DFT results

According to Meep, on r2SCAN, Ta3Ge in I-4 has a wire-grid extinction ratio at 365 nm of 33.4 dB and a wire-grid transmittance at 365 nm of 65 %.
According to Meep, on r2SCAN, LaCoGe in P4/nmm has a wire-grid extinction ratio at 365 nm of 24.8 dB and a wire-grid transmittance at 365 nm of 66 %.
At the Meep, on r2SCAN level, Ba6Ni25S27 in Pm-3m shows a wire-grid extinction ratio at 365 nm of 7.6 dB and a wire-grid transmittance at 365 nm of 70 %.
According to Meep, on r2SCAN, Sc2Hf3N4 in C2/m has a wire-grid extinction ratio at 365 nm of 12.6 dB and a wire-grid transmittance at 365 nm of 58 %.
According to Meep, on r2SCAN+U with the gap of HSE06, NaGdTiO4 in Pbcm has a wire-grid extinction ratio at 365 nm of 0.0 dB and a wire-grid transmittance at 365 nm of 96 %.
At the Meep, on r2SCAN level, Mn3Fe in Pmmm shows a wire-grid extinction ratio at 365 nm of 32.1 dB and a wire-grid transmittance at 365 nm of 67 %.